Computed values

## SrMg3(CO3)4 (R32, #155)
r2SCAN meta-GGA results
vibrational entropy (50 K): 16 J/(mol K)
vibrational entropy (100 K): 70 J/(mol K)
vibrational entropy (200 K): 198 J/(mol K)
vibrational entropy (298 K): 306 J/(mol K)
vibrational entropy (600 K): 558 J/(mol K)
vibrational entropy (1000 K): 782 J/(mol K)